r2SCAN+rVV10 run on Ca3AsCl3 [No. 221] finished: bulk over shear modulus = 1.47, longitudinal sound speed = 5.54 km/s, transverse sound speed = 3.31 km/s, mean sound speed = 3.66 km/s, Debye temperature = 365 K, minimum lattice thermal conductivity = 0.76 W/(m K)
r²SCAN run on ordered Zr1.5Ti0.5Cu [No. 99] (remark: metallic, and in good metals electrons carry most of the heat) finished: bulk over shear modulus = 2.39, longitudinal sound speed = 5.18 km/s, transverse sound speed = 2.68 km/s, mean sound speed = 3.00 km/s, Debye temperature = 340 K, minimum lattice thermal conductivity = 0.85 W/(m K)